{"compound": "Rb4PbU3O12", "space_group": "Im-3m", "method": "r2SCAN shifted to the HSE06 gap with spin–orbit coupling", "photon energy at which the direct absorption coefficient reaches 10 μm⁻¹ [eV]": 4.12, "optical absorption coefficient for vertical transitions at a wavelength of 589 nm [per μm]": 0.00, "ideal solar cell efficiency η (thickness L = 0.5 μm, direct absorption) [%]": 1.4}
{"compound": "VWFe", "space_group": "P4/nmm", "method": "DFT (PBEsol)", "total magnetic moment per atom [μB per atom]": 0.54}
{"compound": "Ga2RuBr8", "space_group": "C2/m", "method": "r2SCAN+rVV10", "splitting of the top two valence bands [eV]": 0.00}
{"compound": "Cs6Br3ClF2", "space_group": "C2/m", "method": "HSE06 hybrid DFT", "theoretical bandgap [eV]": 5.60}